[r2SCAN] Ge1 O6 Te1 Zn1 (space group P312, trigonal): largest eigenvalue of κ_lat (r2SCAN, phonon BTE, T = 300 K) = 8.81 W/mK
[r2SCAN+rVV10] 2H-SnS2 (space group P-3m1): largest eigenvalue of κ_lat (r2SCAN, phonon BTE, T = 300 K) = 16.14 W/mK
[r2SCAN] ordered LaI₁.₅Cl₁.₅ (space group P-6, hexagonal): largest eigenvalue of κ_lat (r2SCAN, phonon BTE, T = 300 K) = 1.27 W/mK
[r2SCAN] Ge1 P4 Si1 Zn2 (space group I-4, tetragonal): largest eigenvalue of κ_lat (r2SCAN, phonon BTE, T = 300 K) = 31.45 W/mK
[r2SCAN+rVV10] Cd1 O3 Zn2 (space group Cc, monoclinic): largest eigenvalue of κ_lat (r2SCAN, phonon BTE, T = 300 K) = 9.86 W/mK
[r2SCAN] MgBe2S3 (space group I-4m2), temperature: 300, grain: 20: largest eigenvalue of κ_lat (r2SCAN, phonon BTE, T = 300 K) = 40.09 W/mK, mean κ_lat at 300 K with no phonon–isotope scattering (r2SCAN phonon BTE) = 35.38 W/mK, Γ_4ph/Γ_total of heat-carrying phonons at 300 K (r2SCAN, BTE) = 5.0 %, r2SCAN BTE mean free path Λ50 at 50% thermal conductivity accumulation at 300 K = 76.9 nm, a-axis lattice thermal conductivity at 300 K (r2SCAN, phonon BTE) = 40.09 W/mK, lattice thermal conductivity along the b axis at 300 K (BTE, r2SCAN) = 40.09 W/mK
[r2SCAN] γ-Ca2SiO4 (space group Pnma): largest eigenvalue of κ_lat (r2SCAN, phonon BTE, T = 300 K) = 8.92 W/mK
[r2SCAN] As2 Ca1 O6 (space group P-31m, trigonal), temperature: 300: largest eigenvalue of κ_lat (r2SCAN, phonon BTE, T = 300 K) = 21.77 W/mK, mean κ_lat at 300 K with no phonon–isotope scattering (r2SCAN phonon BTE) = 17.27 W/mK, Γ_4ph/Γ_total of heat-carrying phonons at 300 K (r2SCAN, BTE) = 3.3 %, r2SCAN BTE mean free path Λ50 at 50% thermal conductivity accumulation at 300 K = 35.0 nm, a-axis lattice thermal conductivity at 300 K (r2SCAN, phonon BTE) = 21.77 W/mK, lattice thermal conductivity along the b axis at 300 K (BTE, r2SCAN) = 21.77 W/mK
[r2SCAN] calcite-type GaBO3 (space group R-3c), temperature: 300, grain: 20: largest eigenvalue of κ_lat (r2SCAN, phonon BTE, T = 300 K) = 17.53 W/mK, mean κ_lat at 300 K with no phonon–isotope scattering (r2SCAN phonon BTE) = 17.45 W/mK, Γ_4ph/Γ_total of heat-carrying phonons at 300 K (r2SCAN, BTE) = 2.9 %, r2SCAN BTE mean free path Λ50 at 50% thermal conductivity accumulation at 300 K = 38.8 nm, a-axis lattice thermal conductivity at 300 K (r2SCAN, phonon BTE) = 16.91 W/mK, lattice thermal conductivity along the b axis at 300 K (BTE, r2SCAN) = 16.91 W/mK
[r2SCAN] Al4 C2 S1 Se1 (space group I-4, tetragonal): largest eigenvalue of κ_lat (r2SCAN, phonon BTE, T = 300 K) = 34.96 W/mK
[r2SCAN] Ga3 In2 O9 Sc1 (space group P6₃cm, hexagonal), temperature: 300: largest eigenvalue of κ_lat (r2SCAN, phonon BTE, T = 300 K) = 13.06 W/mK, mean κ_lat at 300 K with no phonon–isotope scattering (r2SCAN phonon BTE) = 11.04 W/mK, Γ_4ph/Γ_total of heat-carrying phonons at 300 K (r2SCAN, BTE) = 5.3 %, r2SCAN BTE mean free path Λ50 at 50% thermal conductivity accumulation at 300 K = 62.4 nm, a-axis lattice thermal conductivity at 300 K (r2SCAN, phonon BTE) = 9.95 W/mK, lattice thermal conductivity along the b axis at 300 K (BTE, r2SCAN) = 9.95 W/mK
[r2SCAN+rVV10] BaB2S4 (space group Cc): largest eigenvalue of κ_lat (r2SCAN, phonon BTE, T = 300 K) = 2.78 W/mK
[r2SCAN+rVV10] S2 Te1 Y2 (space group Immm, orthorhombic): largest eigenvalue of κ_lat (r2SCAN, phonon BTE, T = 300 K) = 5.84 W/mK
[r2SCAN] Ga1 Mg2 N4 Sb1 (space group Pmn2₁, orthorhombic): largest eigenvalue of κ_lat (r2SCAN, phonon BTE, T = 300 K) = 76.09 W/mK
[r2SCAN] Ge1 Se2 Sr1 (space group P2₁/c, monoclinic), temperature: 300: largest eigenvalue of κ_lat (r2SCAN, phonon BTE, T = 300 K) = 2.89 W/mK, mean κ_lat at 300 K with no phonon–isotope scattering (r2SCAN phonon BTE) = 2.10 W/mK, Γ_4ph/Γ_total of heat-carrying phonons at 300 K (r2SCAN, BTE) = 8.5 %, r2SCAN BTE mean free path Λ50 at 50% thermal conductivity accumulation at 300 K = 13.5 nm, a-axis lattice thermal conductivity at 300 K (r2SCAN, phonon BTE) = 2.25 W/mK, lattice thermal conductivity along the b axis at 300 K (BTE, r2SCAN) = 1.19 W/mK
[r2SCAN+rVV10] Pb2 Sn1 Sr1 Te4 (space group R-3m, rhombohedral), temperature: 300: largest eigenvalue of κ_lat (r2SCAN, phonon BTE, T = 300 K) = 0.91 W/mK, mean κ_lat at 300 K with no phonon–isotope scattering (r2SCAN phonon BTE) = 0.88 W/mK, Γ_4ph/Γ_total of heat-carrying phonons at 300 K (r2SCAN, BTE) = 16.0 %, r2SCAN BTE mean free path Λ50 at 50% thermal conductivity accumulation at 300 K = 8.1 nm, a-axis lattice thermal conductivity at 300 K (r2SCAN, phonon BTE) = 0.91 W/mK, lattice thermal conductivity along the b axis at 300 K (BTE, r2SCAN) = 0.91 W/mK
[r2SCAN] beryllium silicon nitride (BeSiN₂) (space group P-4m2, tetragonal), temperature: 300: largest eigenvalue of κ_lat (r2SCAN, phonon BTE, T = 300 K) = 320.66 W/mK, mean κ_lat at 300 K with no phonon–isotope scattering (r2SCAN phonon BTE) = 293.05 W/mK, Γ_4ph/Γ_total of heat-carrying phonons at 300 K (r2SCAN, BTE) = 2.1 %, r2SCAN BTE mean free path Λ50 at 50% thermal conductivity accumulation at 300 K = 157.5 nm, a-axis lattice thermal conductivity at 300 K (r2SCAN, phonon BTE) = 320.66 W/mK, lattice thermal conductivity along the b axis at 300 K (BTE, r2SCAN) = 320.66 W/mK
[r2SCAN+rVV10] In5 Na1 S8 (space group F-43m, cubic): largest eigenvalue of κ_lat (r2SCAN, phonon BTE, T = 300 K) = 1.80 W/mK, phonon thermal conductivity at 50 nm grain size normalized to the bulk value (r2SCAN with dispersion, 300 K) = 58.7 %
[r2SCAN+rVV10] Ge1 Os1 S1 (space group Pmn2₁, orthorhombic), temperature: 300, grain: 20: largest eigenvalue of κ_lat (r2SCAN, phonon BTE, T = 300 K) = 29.56 W/mK, mean κ_lat at 300 K with no phonon–isotope scattering (r2SCAN phonon BTE) = 30.18 W/mK, Γ_4ph/Γ_total of heat-carrying phonons at 300 K (r2SCAN, BTE) = 2.8 %, r2SCAN BTE mean free path Λ50 at 50% thermal conductivity accumulation at 300 K = 96.5 nm, a-axis lattice thermal conductivity at 300 K (r2SCAN, phonon BTE) = 29.56 W/mK, lattice thermal conductivity along the b axis at 300 K (BTE, r2SCAN) = 26.89 W/mK
[r2SCAN+rVV10] ZnAlAsSe (space group R3m): largest eigenvalue of κ_lat (r2SCAN, phonon BTE, T = 300 K) = 20.42 W/mK, gain in phonon thermal conductivity at 300 K on removing isotope scattering (r2SCAN with a dispersion correction) = 4.74 %
[r2SCAN+rVV10] ordered WTe₀.₅S₁.₅ (space group Pm, monoclinic), temperature: 300: largest eigenvalue of κ_lat (r2SCAN, phonon BTE, T = 300 K) = 58.77 W/mK, mean κ_lat at 300 K with no phonon–isotope scattering (r2SCAN phonon BTE) = 37.62 W/mK, Γ_4ph/Γ_total of heat-carrying phonons at 300 K (r2SCAN, BTE) = 2.7 %, r2SCAN BTE mean free path Λ50 at 50% thermal conductivity accumulation at 300 K = 162.5 nm, a-axis lattice thermal conductivity at 300 K (r2SCAN, phonon BTE) = 43.03 W/mK, lattice thermal conductivity along the b axis at 300 K (BTE, r2SCAN) = 58.77 W/mK
[r2SCAN+rVV10] Te5S (space group C2), temperature: 300: largest eigenvalue of κ_lat (r2SCAN, phonon BTE, T = 300 K) = 2.02 W/mK, mean κ_lat at 300 K with no phonon–isotope scattering (r2SCAN phonon BTE) = 1.41 W/mK, Γ_4ph/Γ_total of heat-carrying phonons at 300 K (r2SCAN, BTE) = 6.9 %, r2SCAN BTE mean free path Λ50 at 50% thermal conductivity accumulation at 300 K = 23.4 nm, a-axis lattice thermal conductivity at 300 K (r2SCAN, phonon BTE) = 1.26 W/mK, lattice thermal conductivity along the b axis at 300 K (BTE, r2SCAN) = 0.94 W/mK
[r2SCAN] Hf1 O4 Sn1 (space group Cmmm, orthorhombic): largest eigenvalue of κ_lat (r2SCAN, phonon BTE, T = 300 K) = 46.82 W/mK
[r2SCAN] Ba1 F5 Ga1 (space group P2₁2₁2₁, orthorhombic): largest eigenvalue of κ_lat (r2SCAN, phonon BTE, T = 300 K) = 1.31 W/mK